Co3ZnC (Pm-3m) by GGA-PBEsol → lowest optical phonon at the zone centre (negative if imaginary) 165.8 cm⁻¹
tetragonal HfNiPtCu (I-4m2) by r²SCAN → field gradient's asymmetry (Hf) 0.00, field gradient Vzz (Ni) 0.56 ×10²¹ V/m², field gradient's asymmetry (Ni) 0.00
tetragonal La$_3$Cu (P4/mmm) by r²SCAN+D4 → formation energy 0.0 eV/atom
tetragonal Hf$_2$NbAl (P4/mmm) by SCAN → volume 19 Å³/atom
trigonal CaMgVI$_6$ (P312), +2% biaxial strain in the (0001) plane, other dimensions held by r²SCAN+rVV10 → net magnetic moment 0.3 μB/atom
hexagonal BaCrCdH$_6$ (P-6m2) by r²SCAN → nearest neighbours (Cr–H) 1.73 Å, nearest neighbours (Cd–H) 2.02 Å, nearest neighbours (Ba–H) 2.82 Å
hexagonal Zr$_3$IrAu$_2$Zn$_3$ (P-62m) by r²SCAN → unscreened plasma energy of free electrons 3.11 eV, least unscreened plasma energy over polarisations 2.34 eV, lowest plasmon 13.91 eV, sunlight absorbed by an opaque piece 46 %, daylight through a 10 nm film 21 %, width of hyperbolic range 0.00 eV
trigonal Ta$_3$MoN$_2$ (P-3m1), P-3m1 order with 25% unlike pairs by r²SCAN → volume 13 Å³/atom
hexagonal NiCoPd$_3$Al (P-6m2), on the lattice of NiAuPd3Al by TASK → density of states within about 0.2 eV of the Fermi level 0.689 states/eV per atom, spin polarisation near the Fermi level -52.45 %, largest spin moment on one atom 2.389 μB
orthorhombic AlBP$_2$ (100) (Pmn2$_1$), 5.2 Å film by r²SCAN+D3(BJ) → surface ionization energy 5.7 eV
Ca3Mg7Sn4 (C2/m) by HSE06 → calculated band gap 0.0 eV
orthorhombic Hf$_2$Nb$_2$CN$_3$ (Pmmm) by LDA → density of states within about 0.2 eV of the Fermi level 0.367 states/eV per atom
rhombohedral ordered Mg$_{0.5}$Hg$_{0.5}$O (R-3m) by G0W0 with spin-orbit coupling → calculated band gap 3.5 eV
Tl2W3O12 (Pbcn) by r²SCAN+U → calculated least direct gap 3.66 eV
Rb$_2$O(111) grown on trigonal GeO$_2$(10-10) by r²SCAN+rVV10 → shortest distance across 1.74 Å, interface dipole -4.16 eV
tetragonal K$_2$VPN$_4$ (I-4) by r²SCAN → field gradient Vzz (V) -0.05 ×10²¹ V/m², field gradient's asymmetry (V) 0.00, quadrupole coupling size (V) 0.063 MHz, highest NQR line (V) 0.014 MHz, field gradient Vzz (P) 0.073 ×10²¹ V/m², field gradient's asymmetry (P) 0.00